DFT results

We ran GGA-PBEsol on the yttrium iridium germanide Y2IrGe (space group P2_1/m) and found that its formation energy is -0.9 eV/atom. When epsilon1-Cu3Ge (space group Pmmn) is calculated with r2SCAN+D3(BJ) (remark: doubtful: it includes the strain energy of another functional's geometry), the formation energy is 0.0 eV/atom. When LiAgGa2Sn2Se8 (space group Imm2) is calculated with r²SCAN, the formation energy is -0.6 eV/atom. When L12 CoNi3 (space group Pm-3m) is calculated with HSE06, the formation energy is -0.2 eV/atom. We ran MACE-MPA-0 (machine-learned potential) on Mg2Zn3SSe4 (space group R3m) and found that its formation energy is -1.0 eV/atom. We ran r²SCAN on Ba3CaTe2O9 (space group P-3m1) and found that its formation energy is -2.4 eV/atom. When the sodium cobalt hydride NaCoH4 (space group P4/mmm) is calculated with r²SCAN, the formation energy is 0.0 eV/atom. When Sn3SiO8 (space group P3_221) is calculated with r²SCAN, the formation energy is -1.8 eV/atom. We ran r2SCAN+rVV10 on the bismuth copper nickel oxide BiCuNi2O4 (space group P2_1/m) (non-spin-polarized) and found that its formation energy is -1.0 eV/atom. When intermetallic Sc5Ni2Cu (space group I4/mcm) is calculated with r²SCAN, the formation energy is -0.3 eV/atom. We ran r²SCAN on the barium yttrium tungsten arsenide Ba3YWAs5 (space group P-1) and found that its formation energy is -1.1 eV/atom. We ran PBEsol+D3(BJ) on In5As3O3 (space group Pmm2) (remark: doubtful: it includes the strain energy of another functional's geometry) and found that its formation energy is -0.5 eV/atom. We ran r²SCAN on Sr4La5In5Ta2O24 (space group P-1) and found that its formation energy is -3.0 eV/atom. We ran r2SCAN+rVV10 on SnTa2SeS4 (space group P-1) and found that its formation energy is -1.0 eV/atom. When Ba6In4AsP7 (space group P1) is calculated with GGA-PBEsol, the formation energy is -0.8 eV/atom. When Ba5Sb2Te (space group Cmcm) is calculated with r2SCAN+rVV10, the formation energy is -1.3 eV/atom. When intermetallic CaMg2Cu4 (space group I4/mmm) is calculated with r²SCAN, the formation energy is -0.1 eV/atom. We ran GGA-PBEsol on CaGe (space group Cmcm) and found that its formation energy is -0.7 eV/atom. We ran SCAN on AgScO2 (space group P63/mmc) (remark: doubtful: it includes the strain energy of another functional's geometry) and found that its formation energy is -2.6 eV/atom. We ran vdW-DF on intermetallic CoCu7Al2 (space group Pm) (remark: doubtful: it includes the strain energy of another functional's geometry) and found that its formation energy is 0.0 eV/atom. When the scandium nickel boride ScNiB3 (space group R-3m) is calculated with r²SCAN, the formation energy is -0.6 eV/atom. We ran r²SCAN on intermetallic Ti8CuRuRh2 (space group I4/mmm) and found that its formation energy is -0.5 eV/atom. When the calcium iron bromide CaFe2Br8 (space group C2/m) is calculated with r2SCAN+U+rVV10, the formation energy is -1.1 eV/atom. We ran r²SCAN on TiAg9 (space group C2/m) and found that its formation energy is 0.0 eV/atom.